Simulation summary

According to r2SCAN, Cu3Sn (P63/mmc) (-1.5% biaxial strain in the (11-20) plane) has a minimum optical phonon frequency ω_min at the Γ point (imaginary modes negative) of 82.80 cm^-1.
According to r²SCAN shifted to the HSE06 gap + SOC, Ba2O7Pa2 (Imma, no. 74) has a refractive index along the a axis at 589 nm of 1.94, a real part of the refractive index for E ∥ b at 589 nm of 1.95 and a n_c(589 nm) of 1.96.
According to PBEsol, O6Sr3Ti2 (I4/mmm, no. 139) has a single-crystal elastic constant C33 of 170.3 GPa, a single-crystal elastic constant C44 of 59.20 GPa and a Voigt-Reuss-Hill Poisson ratio ν_VRH of 0.272.
According to r2SCAN, Ga3Ge2RuSc3 (P-62m, no. 189) has a small-sphere absorption in water over the 400–700 nm range of 8.4 μm²/μm³ and a small-sphere absorption in water over the 700–1350 nm range of 3.6 μm²/μm³.
According to r²SCAN+SOC, TaRu3 (I4/mmm) has a density of electronic states g(E) within roughly 0.2 eV on either side of the Fermi level of 0.984 states/eV per atom and a Fermi velocity averaged over the Fermi surface of 4.570 10⁵ m/s.
According to r²SCAN+rVV10, Cd(0001) on ZnO(10−10) (wurtzite structure) has a vertical distance across the interface of 2.35 angstrom.
According to HSE06 + SOC, CB electrons in Cd2Se3Zn (Imm2, no. 44) has a Seebeck coefficient S at T = 600 K and doping concentration 1e+18 cm⁻³ of -314 uV/K, a Seebeck coefficient S at T = 600 K and doping concentration 1e+19 cm⁻³ of -139 uV/K and a Seebeck coefficient S at T = 600 K and doping concentration 1e+20 cm⁻³ of -42 uV/K.
According to r²SCAN+rVV10, As8Ca5 (C2/m, no. 12) has an As 4s orbital occupancy per atom of 1.7, a normalized first moment of the occupied As 4s projected density of states about the VBM of -10.28 eV, an As 4p orbital occupancy per atom of 4.1 and a normalized first moment of the occupied As 4p projected density of states about the VBM of -2.22 eV.